At the r²SCAN level, monoclinic Ca2ZrSnN4 (space group #10) shows a C11 of 294 GPa, a C12 of 101 GPa, a C13 of 74.1 GPa, a C22 of 357 GPa, a C23 of 71.7 GPa and a C33 of 328 GPa.

At the r²SCAN+rVV10 level, PtSnS3 (space group Pnma) shows an occupied S 3p band centre relative to EF of -4.17 eV.

At the r²SCAN level, trigonal NiAuSn2 (space group #164) shows a bulk elastic modulus of 110 GPa.

According to r²SCAN, Er5P4Se (space group R-3m) has a volume of 22.2 Å3/atom.

According to HSE06, a (10-1)-oriented surface of monoclinic AgSeS2O8 (space group #12) (terminated by O over 2 O, from the bulk band edges) has a surface electron affinity of 6.33 eV.

According to MACE-MPA-0 (machine-learned potential), orthorhombic BaPtGaSnGe (space group #39) (superlattice, 1/1 stacking) has a volume of 24.1 Å3/atom.

According to r²SCAN, rhombohedral CaCuTi(PO4)3 (space group #161) has an E above hull of 48 meV atom⁻¹, a cohesive energy Ec of 5.52 eV per atom and a ρ_calc of 3.20 g/cm³.

At the LDA level, tetragonal Hf2ZrSiO8 (space group #82) (remark: doubtful: it includes the strain energy of another functional's geometry) shows an energy of mixing ΔE_mix (reference states: Zr3SiO8 and Hf3SiO8, both in space group I-42m) of -0.627 meV atom⁻¹.

According to HSE06+D3, hexagonal Kr (space group #194) (under 0.5 GPa) has an average electron effective mass of 0.47 m_0. Experiment gives Kr (solid, Fm-3m) at ambient pressure an electron mass of 0.5 m_e (from Wannier series of methyl iodide impurity, impurity absorption spectra).

According to r²SCAN and HSE06, trigonal Li3CeBi2 (space group #164) has a highest polar longitudinal optical phonon frequency of 353 1/cm.

According to HSE06, Ba2Au2Sb (space group C2/m) has a calculated VBM–CBM gap of 0.00 eV.

At the r²SCAN level, tetragonal MoIr5Al4 (space group #123) shows a ΔEf of -0.88 eV per atom.

At the r²SCAN+rVV10 level, orthorhombic RaPb4Se5 (space group #71) shows an E above hull of 28 meV atom⁻¹, a cohesive energy Ec of 3.72 eV per atom, a ρ_calc of 7.76 g/cm³ and a formation energy with SOC of -0.871 eV per atom.

At the r²SCAN+U level, monoclinic CsCeP4O12 (space group #4) shows an average partial charge on cesium by Bader partitioning of 0.93 e, an average partial charge on cerium by Bader partitioning of 2.38 e, an average partial charge on phosphorus by Bader partitioning of 3.87 e and an average partial charge on oxygen by Bader partitioning of -1.57 e.

At the r²SCAN level, Cd2ZnSTe2 (space group Cm) (remark: without LO-TO splitting) shows a top zone-centre optical mode of 290 1/cm.

According to r²SCAN, orthorhombic Sr2YCu3O7 (space group #47) has a ρ_calc of 5.83 g/cm³, an energy relative to competing phases of 19 meV atom⁻¹, a cohesive energy Ec of 5.10 eV per atom and a Fermi-level density of states of 0.18 per eV per atom.

According to r²SCAN+D3(BJ)-ATM+SOC, monoclinic Zr3Nb2N5 (space group #12) has a calculated VBM–CBM gap of 0.00 eV.

According to LDA, trigonal Fe2Ga3 (space group #164) has a magnetic moment per atom of 0.66 μB per atom.

At the r²SCAN+U level, rhombohedral CoHfF6 (space group #148) shows an rms vibrational amplitude of cobalt along a single axis at T = 298 K of 0.091 angstrom, an rms vibrational amplitude of hafnium along a single axis at T = 298 K of 0.087 angstrom and an rms vibrational amplitude of fluorine along a single axis at T = 298 K of 0.134 angstrom.

According to r²SCAN+rVV10, trigonal AgSc2AlO5 (space group #156) has an average electron effective mass of 0.61 m_0.

According to PBEsol, Rb5AgAs2 (space group R-3m) has an elastic-constant Debye temperature TD of 131.8 K.

At the r²SCAN+rVV10 level, hexagonal InMo3Te3 (space group #176) shows a Mo–Mo nearest-neighbor distance of 2.63 angstrom, a Mo–Te nearest-neighbor distance of 2.82 angstrom and an In–Te nearest-neighbor distance of 3.51 angstrom.

According to r²SCAN, hexagonal LaCo3CuC (space group #191) has a volume of 12.6 Å3/atom.

According to r²SCAN, rhombohedral Nb2VC2 (space group #160) has a ρ_calc of 7.18 g/cm³, an energy relative to competing phases of 63 meV atom⁻¹, a cohesive energy Ec of 7.14 eV per atom and a Fermi-level density of states of 0.42 per eV per atom.